Simulation summary

| Compound | Space group | Theory | Result |
|---|---|---|---|
| HfTaNb2C2 | P3m1 | r²SCAN+rVV10 | DOS near EF (about ±0.2 eV) 0.584 states/eV per atom |
| phenakite-type Li2MoO4 | - | r²SCAN | average atomic basin volume of lithium from Bader analysis 3.1 Å^3; average atomic basin volume of molybdenum from Bader analysis 11.0 Å^3; average atomic basin volume of oxygen from Bader analysis 18.3 Å^3 |
| Ag3Se2 | C2/m | r²SCAN | plasma energy 2.89 eV; √⟨v_F²⟩ 3.21 ×10⁵ m/s; product of resistivity and mean free path 20.8 ×10⁻¹⁶ Ω m²; minimum plasma frequency 2.70 eV; plasma frequency along the direction where it is highest 3.06 eV; resistivity × MFP along the best axis 19.2 ×10⁻¹⁶ Ω m² |
| ErPtGe | Pnma | r²SCAN | average interband dielectric loss factor ε″ over the 800–2500 nm band 20 |
| MnNi4 | Immm | r²SCAN | d ln μ/d ln V of the magnetic moment μ 0.55; bulk modulus under hydrostatic loading 187 GPa |
| Y4PtGa3 | Pmm2 | r²SCAN | plasma energy 2.55 eV; √⟨v_F²⟩ 2.71 ×10⁵ m/s; product of resistivity and mean free path 22.5 ×10⁻¹⁶ Ω m²; minimum plasma frequency 1.34 eV; plasma frequency along the direction where it is highest 3.43 eV; resistivity × MFP along the best axis 13.0 ×10⁻¹⁶ Ω m² |
| AlP1−xSbx (x = 0.125)/germanium heterostructure, pseudomorphic on Ge(110) | - | HSE06 + spin-orbit coupling | hole barrier from AlP0.875Sb0.125 into Ge -1.21 eV; calculated band gap Eg of AlP0.875Sb0.125 1.68 eV; calculated band gap Eg of Ge 0.716 eV |
| MnFeAl2 | P4/mmm | r²SCAN | real part of the dielectric constant at a wavelength of 633 nm 3.9; imaginary dielectric function ε2(633 nm) 19 |